Calculated properties

1. O$_{2}$PdRb$_{2}$ (space group No. 71): G0W0@r2SCAN, before the exciton calculated E$_{g}$ (G0W0, no excitonic correction) 3.32 eV